We ran HSE06 hybrid DFT on Ni$_3$Pt$_6$NbSc$_2$ [C2/m] and found that its formation energy from the elements is -0.9 eV atom⁻¹.